crystal & symmetry & theory & unit cell volume [Å³] & number of formula units Z \\
\hline
CdHgS2 & #115 & DFT (r2SCAN) & 103.3 & 1 \\